Q: What does r2SCAN give for Cr2MnCoP2 (No. 26)?
A: The formation energy is -0.54 eV per atom.